Q: What does DFT (r2SCAN) give for VWSi4 (space group P4/mmm)?
A: The unit cell volume (Z = 1) is 78.02 Å³.

Q: What does r²SCAN0 give for Cs$_{2}$KMnF$_{6}$ (space group Fm$\bar{3}$m)?
A: The unit cell volume (40 atoms) is 729.2 Å³.